Calculated properties

We ran HSEsol on omeiite (OsAs$_2$) (space group Pnnm) and found that its theoretical band gap is 1.28 eV. Measurements on it find an optical gap of 0.9 eV (300 K, direct). We ran WC on PbCrF$_6$ (space group R$\bar{3}$m) and found that its volume is 12.5 Å³ per atom. We ran r2SCAN+rVV10 on Cd₄TeSeS₂ (space group I4̄) (remark: the crystal is unstable) and found that its energy given off on taking up O2 is 4.00 eV per molecule. When a Mg-for-Ga substitution ($\mathrm{Mg_{Ga}}$) in CuAu-ordered GaSb$_{0.5}$As$_{0.5}$ (space group P$\bar{4}$m2) (Δμ at the growth limit of lowest defect ΔH$_f$) is calculated with r2SCAN+rVV10 with HSE06 band edges (remark: further charges may be stable), the formation energy with Fermi level at valence band top (charge -1) is 0.88 eV.